Computed values

Ba2BiPaO6 (R-3)
functional: DD-r2SCANH with spin-orbit coupling
computed energy band gap: 4.06 eV

Zn2MnCr3O8 (C2)
functional: DFT-r2SCAN
net magnetization: 0.00 μB/atom

Ta4Ir7Si6 (Im-3m), spin polarization neglected
functional: DFT-PBE
formation enthalpy: -0.51 eV/atom

SnSi3 (P-4m2), using the GeSi3 cell parameters
functional: DFT-PBE
remark: doubtful: so small a gap may close between the k-points
computed energy band gap: 0.02 eV